First-principles data

compound, symmetry, method, computed band gap [eV], measured
rock-salt ZnO, Fm-3m, LDA, 1.27, "ZnO (phase not stated): band gap 3.35 eV (bulk, listed as optical band gap)"